First-principles data

According to DFT (r2SCAN), Zn2MoO5 (Immm) has a net moment of 0.00 μB per formula unit.
At the r2SCAN+SOC level, VPtTe4 (P-3m1) (remark: another spin order may be lower) shows a net moment of 1.76 μB per formula unit.
According to r2SCAN+rVV10, Ag2NbO3 (Pma2) has a net moment of 0.00 μB per formula unit.
At the r2SCAN+rVV10 level, ZrSnSi2Se6 (R3) shows a net moment of 0.00 μB per formula unit.